DFT results

Crystal & Space group & Theory & Energy above hull [meV/atom] & Cohesive energy [eV/atom] & States at Fermi level [per eV per atom] & Unenhanced Sommerfeld coefficient [mJ/(mol K²)] & Density [g/cm³] \\
\hline
VCoRhZn & F$\bar{4}$3m & r2SCAN & 26 & 4.39 & 0.43 & 4.04 & 9.14 \\